When orthorhombic Mo-Rh-Pd compound Mo5Rh6Pd [Immm] is calculated with DFT-r2SCAN, the width of the hyperbolic frequency range is 0.00 eV and the average interband ε₂ between 800 and 2500 nm is 86.
We ran r²SCAN+rVV10 on amorphous niobium bismuth oxide (Nb0.62Bi0.38O2.12) (remark: a learned potential made the glass) and found that its constant-volume specific heat (harmonic approximation, 100 K) is 0.165 J/g·K, its constant-volume specific heat (harmonic approximation, 150 K) is 0.234 J/g·K, its constant-volume specific heat (harmonic approximation, 200 K) is 0.286 J/g·K, its constant-volume specific heat (harmonic approximation, 250 K) is 0.324 J/g·K, its constant-volume specific heat (harmonic approximation, 300 K) is 0.352 J/g·K and its constant-volume specific heat (harmonic approximation, 400 K) is 0.388 J/g·K.
We ran DFT-r2SCAN on orthorhombic V-Rh compound V13Rh3 [Amm2] and found that its C_abs/V of a small sphere in water (400–700 nm) is 9.9 μm²/μm³ and its C_abs/V of a small sphere in water (700–1350 nm) is 3.2 μm²/μm³.
We ran HSEsol on monoclinic ordered GeTe0.5S1.5 [C2] (uniaxial strain ε = -1% along [010]) and found that its theoretical direct gap E_g,dir is 2.641 eV and its 50th-percentile optical transition energy is 5.957 eV.
When triclinic CoMnP2O7 [P1] is calculated with r²SCAN+U, the stiffness matrix element C24 is 0.7 GPa, the stiffness matrix element C25 is 8.9 GPa, the stiffness matrix element C26 is 20.2 GPa, the stiffness matrix element C34 is 17.7 GPa, the stiffness matrix element C35 is 20.4 GPa and the stiffness matrix element C36 is 7.8 GPa.
We ran r²SCAN+SOC on mobile electrons in rhombohedral barium calcium vanadium oxide (BaCa2V2O8) [R-3] (remark: The electrons are so heavy that they may hop rather than move in bands, which the calculation assumes) and found that its (S²σ/τ)_max at T = 300 K is 11 ×10¹⁰ W/(m K² s), its (S²σ/τ)_max at T = 600 K is 10 ×10¹⁰ W/(m K² s) and its (S²σ/τ)_max at T = 900 K is 9.2 ×10¹⁰ W/(m K² s).
When lead-site manganese in monoclinic Pb5O4(SO4) [P21/c] (4e site at (0.38, 0.06, 0.62), most favorable growth conditions for the defect) is calculated with r²SCAN with HSE06 band edges (remark: further charges may be stable), the energy of formation for net charge -1 with the electron chemical potential at the VBM is 4.75 eV.
We ran DFT-r2SCAN on tetragonal ordered Mg0.5Cd0.5GeP2 [I-4] and found that its hole Fröhlich parameter α_h is 0.226, its polaron binding energy for holes is 9.9 meV and its mean longitudinal optical phonon energy is 44 meV.
When Cs3KAu2Sb2 [Pm] is calculated with r²SCAN+rVV10, the K-site V_zz is 0.115 ×10²¹ V/m², the EFG asymmetry parameter η at the K site is 0.12, the size of the K NMR quadrupolar coupling C_Q is 0.168 MHz and the highest K NQR frequency is 0.084 MHz.
When BaLa2O4 [Pnma] is calculated with Boltzmann equation in r²SCAN, the off-diagonal fraction κ_OD/κ_L at 300 K (BTE, r2SCAN) is 24.34 %, the highest-to-lowest directional ratio of lattice thermal conductivity κ_l at 300 K obtained by solving the BTE with r2SCAN force constants is 2.04, the κ_lat along the lowest-conductivity axis (T = 300 K, BTE, r²SCAN) is 1.34 W/m·K, the mean relative phonon linewidth at 300 K (r2SCAN) is 5.3 % and the r2SCAN BTE lattice thermal conductivity at 300 K, averaged over x, y and z is 1.86 W/m·K.
When a neutral Pt-on-Mn antisite in BaMnPtO6 [P312] (54-atom cell) is calculated with DFT-r2SCAN, the net spin magnetisation per cell is 3 μB and the max. atomic spin moment m_s is 2.389 μB.
We ran a dielectric-dependent hybrid+SOC on the BiSc0.5Al0.5O3/AgNbO3 heterojunction, strained to BiSc0.5Al0.5O3 (001) and found that its VBO (BiSc0.5Al0.5O3 relative to AgNbO3) is 0.060 eV, its theoretical E_g(BiSc0.5Al0.5O3) is 3.158 eV and its theoretical E_g(AgNbO3) is 2.177 eV.